Calculated properties

With DFT (r2SCAN), we obtain for PdRuO2 (P2_1/m) a magnetic moment of 0.00 μB per formula unit.

With r2SCAN+rVV10, we obtain for RbNiAsF6 (P3) a total magnetic moment of 2.00 μB per formula unit.

Calculations on CrSeTe (P3m1) with rev-vdW-DF2 yield a total magnetic moment per formula unit of 2.34 μ_B.

With r2SCAN+rVV10, we obtain for K2LiAs3Te3O18 (P3) a total magnetic moment per formula unit of 0.00 μB.